Calculated properties

compound & space group & theory & result \\
\hline
Ca2Pd2ZnAl & Ibam & r²SCAN & elastic constant (C44) 28.0 GPa; elastic constant (C55) 23.2 GPa; elastic constant (C66) 30.1 GPa \\
Li₃TaS₄ & P-43m & r²SCAN+rVV10 & elastic constant (C11) 34.4 GPa; elastic constant (C12) 1.3 GPa; elastic constant (C44) 3.6 GPa \\
NiGa(BO₃)₂ & P-1 & r²SCAN+U & elastic constant (C11) 447 GPa; elastic constant (C12) 139 GPa; elastic constant (C13) 95.7 GPa; elastic constant (C22) 360 GPa; elastic constant (C23) 81.7 GPa; elastic constant (C33) 253 GPa \\
Mg2PtAu4 & I4/mmm & r²SCAN & elastic constant (C11) 190 GPa; elastic constant (C12) 97.3 GPa; elastic constant (C13) 103 GPa; elastic constant (C33) 149 GPa; elastic constant (C44) 65.9 GPa; elastic constant (C66) 34.2 GPa \\